We ran r2SCAN on Ca1 O9 Ti4 (P4/n) (temp. 600 K) and found that its frequency below which phonons contribute 50% of κ_L in 100 nm grains is 92 cm^-1 and its frequency below which phonons contribute 90% of κ_L in 100 nm grains is 591 cm^-1.
We ran r2SCAN on O5 Pd2 Si1 Zn1 (P2/c) and found that its V/N is 12.8 Å³ per atom.
When Sb1 Sn2 Te3 Y6 (C2/m) is calculated with r2SCAN+rVV10, the ε_2^inter(0.5 eV) is 0.89, the ε_2^inter(0.75 eV) is 2.7, the ε_2^inter(1 eV) is 7.6, the ε_2^inter(1.25 eV) is 11, the ε_2^inter(1.5 eV) is 12 and the ε_2^inter(2 eV) is 11.
When Al1 Au5 Mg1 (P4/mmm) is calculated with r2SCAN, the mean imaginary part of the interband dielectric function from 800 to 2500 nm is 43.
When Bi1 S4 Sc1 Tl2 (P2/m) is calculated with r2SCAN shifted to the HSE06 gap + SOC, the calculated absorption onset relative to the band gap is 0.62 eV, the direct-transition absorption onset at α = 10 × 10⁴ cm⁻¹ is 1.97 eV, the absorption coefficient at 589 nm from direct transitions is 12 per μm and the theoretical maximum power conversion efficiency of a 0.5 μm thick solar cell from direct absorption is 13.4 %.
When S2 Se1 Te1 Zn4 (P4/mmm) is calculated with SevenNet-0 (machine-learned potential) (remark: without LO-TO splitting), the highest phonon wavenumber at q = 0 (without LO–TO splitting) is 187 cm^-1.
We ran r2SCAN+SOC on Al1 As3 In3 P1 (Pmm2) and found that its V/N is 26.2 Å³ per atom.
When Fe10 Sc1 Y1 (Pmmm) is calculated with r2SCAN, the (ρλ)_max (worst transport axis) is 15.5 ×10⁻¹⁶ Ω m² and the transport spin polarization is 60 %.